(H3O)Fe(H5O2)F5·2H2O (Pc, #7) by r2SCAN+U+rVV10 → magnetic moment 0.0 μB per atom
Sc7C2Bi3 (Cmmm, #65) by r2SCAN → magnetic moment 0.0 μB per atom
Mn3NiLa4O12 (R-3, #148) by r2SCAN+U → magnetic moment 0.7 μB per atom
NpAgCs2I6 (P-3m1, #164) by r2SCAN+rVV10 → magnetic moment 0.4 μB per atom
Ti10BBi6 (P-31m, #162) by r2SCAN → magnetic moment 0.1 μB per atom
MnPtO2 (R-3m, #166), in the PtCoO2 lattice by PBEsol → magnetic moment 0.5 μB per atom
ordered CaSn0.5Si0.5Te3 (Pnma, #62) by r2SCAN → magnetic moment 0.0 μB per atom
Ga2MnPb2O6 (R-3m, #166), external pressure of 5 GPa by r2SCAN → magnetic moment 0.4 μB per atom
SnY2 (Pnma, #62) by r2SCAN → magnetic moment 0.0 μB per atom
Co7Hf (P-6m2, #187) by BLYP → magnetic moment 1.0 μB per atom; vs expt.: Co7Hf (hexagonal): saturation moment per atom 0.997 μB
NpAc2Tl3S6 (C2/m, #12) by r2SCAN+rVV10 → magnetic moment 0.0 μB per atom
Ca2AlVO5 (Cm) by r2SCAN+U → magnetic moment 0.0 μB per atom
CuPt4Ni4 (I4/mmm, #139) by PBEsol → magnetic moment 0.4 μB per atom
Zn6NiCo (I4/mmm, #139) by r2SCAN → magnetic moment 0.0 μB per atom
Zr3Au2Zn (P4/mmm) by r2SCAN → magnetic moment 0.0 μB per atom
AlPd4 (P213, #198) by r2SCAN → magnetic moment 0.0 μB per atom
CoMg3Y4 (P4/mmm, #123) by r2SCAN → magnetic moment 0.0 μB per atom
RbFe2Se2 (I4/mmm, #139) by r2SCAN → magnetic moment 1.3 μB per atom
nickel phosphorus triselenide (C2/m, #12), freestanding sheet, 1 monolayer by r2SCAN+rVV10 (remark: not the ground state) → magnetic moment 0.4 μB per atom
InCd2LiTe4 (I-42m, #121) by HSE06+D3 → magnetic moment 0.0 μB per atom
FeNiF4 (Pnc2, #30) by r2SCAN+U → magnetic moment 0.0 μB per atom
HfZrFeCu (F-43m) by r2SCAN → magnetic moment 0.1 μB per atom
CuZnScTe3 (C2/m) by r2SCAN → magnetic moment 0.0 μB per atom
SnPtRh2 (Pmmn, #59) by r2SCAN → magnetic moment 0.0 μB per atom